Simulation summary

When interfacial antimony impurity on silicon lattice sites, epitaxial NiSi2(111) on Si(111), type A (1.95×10¹⁴ per cm²) is calculated with r2SCAN (remark: a nearly equal site gives another shift; a lone dopant may differ; an idealized interface; this method failed its lab check), the relative energy E_rel on an interior Si lattice site (main interface site taken as zero) is 0.56 eV, the energy at the substitutional site in the sixth Si atomic layer relative to the main interface site is 0.48 eV, the ΔE (substituting for Si in Si atomic layer 3, relative to the main interface site) is 0.33 eV, the ΔE (substituting for Si in Si atomic layer 2, relative to the main interface site) is 0.10 eV, the energy with respect to the main interfacial site when replacing Si in the first atomic layer of silicon is 0.09 eV and the energy with respect to the main interfacial site when replacing silicon in the first atomic layer of NiSi2 is 0.00 eV.
We ran r2SCAN on AgZnRhF6 [P-31c, No. 163] (at 300 K) and found that its median group speed of heat-carrying modes in the direction of best heat conduction is 1.4 km s⁻¹ and its median lifetime of phonons carrying heat along the best-conducting direction is 4.0 ps.
We ran PET-OMAD-S (machine-learned potential) on NbAg4 [I4/m, No. 87] (remark: without LO-TO splitting) and found that its highest Γ-point phonon frequency is 187 1/cm.
When YAg2SbS4 [P2/m, No. 10] is calculated with r2SCAN shifted to the HSE06 gap, the calculated onset energy in excess of the band gap Eg is 0.93 eV, the direct absorption onset at α = 10 μm⁻¹ is 2.19 eV, the α at 589 nm (direct transitions only) is 5.5 per μm and the limiting efficiency of a 0.5-micrometre-thick solar cell based on the direct absorption spectrum is 10.1 %.
We ran r2SCAN+rVV10 on orthorhombic Cu2SnTe3(010) deposited on orthorhombic YAlO3(001) and found that its shortest interatomic distance across the interface is 2.00 Å and its interfacial dipole energy is 0.24 eV.
When Y5TiN6 [C2/m] is calculated with r2SCAN, the closest Ti–N contact distance is 2.25 Å and the closest Y–N contact distance is 2.37 Å.
We ran PBEsol on Mg3BN3 [P4/mmm, No. 123] and found that its frequency of the lowest Γ-point optical mode (negative values denote imaginary frequencies) is 151.9 1/cm.
We ran r2SCAN+rVV10 on C18H28CuN6O10 [P-1, No. 2] and found that its hull distance is 254 meV/atom, its cohesive energy is 4.56 eV per atom and its volumetric mass density is 1.65 g cm⁻³.
We ran PBEsol on Pt6CuNi3Al6 [I4mm, No. 107] and found that its volume per atom is 13.7 A^3/atom.
We ran r2SCAN on NbSb [P213, No. 198] and found that its density of states at the Fermi energy including spin-orbit interaction is 0.77 per eV per atom.
We ran HSE06 on KCe2S4 [Fd-3m, No. 227] and found that its calculated direct band gap is 1.15 eV.
When C15 YRh2(110) deposited on monoclinic Cu2SnS3(010) is calculated with r2SCAN+rVV10 (remark: this method failed a lab check: work of separation), the ideal work of separation (W_sep) is 2.68 J m⁻².